According to r²SCAN, La2ZnO4 in Pnma has a 0 K bulk modulus of 92 GPa, a 300 K bulk modulus of 93 GPa, a Cp(300 K) of 149.1 J/(mol K) and a specific heat (300 K) of 0.365 J/(g K).